crystal, symmetry, method, result
MgMn2Rh3, P4/mmm, DFT (r2SCAN), net spin moment 0.0 μB per atom
BaSiS3, C2/m, r²SCANh, computed E_g (direct) 4.150 eV